r2SCAN+rVV10 gives triclinic C₂₆H₂₄N₂O₆ [P1̄, triclinic] a ΔE_hull of 260 meV per atom, a cohesion energy of 5.04 eV atom⁻¹ and a mass density of 1.47 g/cm3.

r2SCAN+rVV10 predicts that monoclinic Li₃Ba₂US₆ [C2/m, monoclinic] has a ΔE_hull of 65 meV per atom, a cohesion energy of 4.66 eV atom⁻¹, a mass density of 4.10 g/cm3 and an E_form (SOC) of -1.853 eV atom⁻¹.

r2SCAN+rVV10 gives Sn3PoS8 [R-3m] a ΔE_hull of 10 meV per atom, a cohesion energy of 3.51 eV atom⁻¹, a mass density of 4.70 g/cm3 and an E_form (SOC) of -0.350 eV atom⁻¹.

r2SCAN+U gives monoclinic ferrosoferric oxide [P2₁, monoclinic] a ΔE_hull of 14 meV per atom and a mass density of 5.06 g/cm3. Experiment gives Fe3O4 (cubic, Fd-3m) a density of 5180 kg/m³ (293 K).